DFT results

1. CoAl in #191: LDA (remark: another spin order may be lower) magnetic moment 0.78 μB/formula unit
2. CaThGe2 in Cmcm: r²SCAN magnetic moment 0.00 μB/formula unit
3. Ba2IrPdB2N2 in P-4m2: r²SCAN magnetic moment 0.00 μB/formula unit
4. Ir4SnSi2 in #140: r²SCAN magnetic moment 0.00 μB/formula unit
5. MnCoGe in #62: r²SCAN magnetic moment 4.00 μB/formula unit
6. ScPtP in #62: r²SCAN magnetic moment 0.00 μB/formula unit
7. IrNi8 in #139: AM05 magnetic moment 5.69 μB/formula unit
8. GaSnS3 in P-31m: r2SCAN+rVV10 magnetic moment 0.00 μB/formula unit
9. Cs2NiAs2 in #63: r²SCAN (remark: the magnetic order is undecided) magnetic moment 0.00 μB/formula unit
10. Ni2CoMoO6 in #146: r2SCAN+U magnetic moment 3.0 μB/formula unit
11. Hf2TiTaAl3 in #183: r²SCAN magnetic moment 0.00 μB/formula unit
12. Li2BeCl4 in #111: r2SCANh magnetic moment 0.00 μB/formula unit
13. SrEuMg2Bi4 in Cmcm: GGA-PBEsol (remark: another spin order may be lower) magnetic moment 6.83 μB/formula unit
14. AgHgSI in P212121: r2SCAN+D3 magnetic moment 0.00 μB/formula unit
15. W2VSnS8 in #156: rMS-RPBEl (remark: another spin order may be lower) magnetic moment 1.08 μB/formula unit
16. Zr3TaC4 in #166: r²SCAN magnetic moment 0.00 μB/formula unit
17. Ba3VSe5 in #62: r2SCAN+rVV10 magnetic moment 0.00 μB/formula unit
18. InNbF8 in Pbcn: r2SCAN+rVV10 magnetic moment 0.00 μB/formula unit
19. KNaSiF6 in #216: r2SCAN+rVV10 magnetic moment 0.00 μB/formula unit
20. HgFe(SCN)4 in #82: r²SCAN magnetic moment 0.00 μB/formula unit
21. Na2TiNbSi2O8(PO4) in #9: PBE0 magnetic moment 0.00 μB/formula unit
22. Hf3Hg2B4 in #164: r2SCAN+rVV10 magnetic moment 0.00 μB/formula unit
23. Sn3CoNi12 in #123: GGA-PBEsol (remark: another spin order may be lower) magnetic moment 4.69 μB/formula unit
24. Sr3OI3Cl in P21/m: r2SCAN+rVV10 magnetic moment 0.00 μB/formula unit